[PET-OMat-S (machine-learned potential)] Zn₃FeSc₄ (space group P4/mmm): unit cell volume (8 atoms) = 143.3 Å³
[hybrid DFT (HSE06)] ZnGeN₂ (space group I4̄2d): unit cell volume = 181.5 Å³, number of atoms in the cell = 16, volume per atom = 11.34 Å³
[r2SCANh] Sn₁₅Zn₈SiO₄₀ (space group Cm): cell volume V = 1623 Å³, number of formula units Z = 2
[r2SCAN+SOC] InCdSr (space group Imm2): cell volume V (Z = 4) = 349.9 Å³, volume per atom = 29.16 Å³
[rev-vdW-DF2] AsSe₂ (space group C2) (remark: doubtful: it relaxed to a cell whose proportions differ from the given one's by over 8%): unit cell volume (Z = 8) = 599.3 Å³
[DFT (r2SCAN)] Al₇O₂₃P₅ (space group C2): unit cell volume (70 atoms) = 897.4 Å³
[DFT (r2SCAN)] TiZr₂Ge₂ (space group P4/mbm): cell volume V = 184.5 Å³, number of formula units Z = 2, volume per atom = 18.45 Å³
[rVV10] NbSn2PtS8 (space group P2/m): cell volume V = 267.0 Å³, number of formula units Z = 1
[DFT (r2SCAN)] Sr₃AsBr₃ (space group Pm3̄m): conventional cell volume = 244.6 Å³, number of atoms in the cell = 7, volume per atom = 34.95 Å³
[AM05] V2N (space group P42/mnm): volume of the conventional unit cell = 62.17 Å³, number of atoms in the cell = 6, volume per atom = 10.36 Å³
[PET-OMAD-S (machine-learned potential)] AlIn₃Sc₃N₇ (space group R3m): unit cell volume (hexagonal axes, 42 atoms) = 476.4 Å³
[DFT (r2SCAN)] B₄PAsSb₂ (space group Pmm2): unit cell volume (8 atoms) = 122.3 Å³